Calculated properties

[r2SCAN+rVV10] HgIn2Se2 (#187): magnetic moment = 0.00 μB/formula unit
[r2SCAN+rVV10] anticotunnite Na2S: magnetic moment = 0.00 μB/formula unit
[r²SCAN] VSn3S7Se (#156) (remark: another spin order may be lower): total magnetic moment = 1.02 μB per formula unit
[r²SCAN] GaSi2P (#160): magnetic moment = 0.00 μB/formula unit